{"compound": "Ga3 Zr1", "space_group": "I4/mmm, tetragonal", "method": "MS2", "unit cell volume [Å³]": 135.3, "number of atoms in the cell": 8, "volume per atom [Å³]": 16.91}
{"compound": "Au1 C1 Nb2", "space_group": "P6₃/mmc, hexagonal", "method": "HSE06 hybrid DFT", "unit cell volume (Z = 2) [Å³]": 118.3}
{"compound": "Cd1 Ga1 P1 Te1", "space_group": "R3m, rhombohedral", "method": "r2SCAN meta-GGA", "unit cell volume (hexagonal axes, Z = 3) [Å³]": 321.3, "volume per atom [Å³]": 26.77}
{"compound": "Al2 Co3 Rh3", "space_group": "Pm, monoclinic", "method": "DFT (PBEsol)", "unit cell volume [Å³]": 98.96, "number of formula units Z": 1}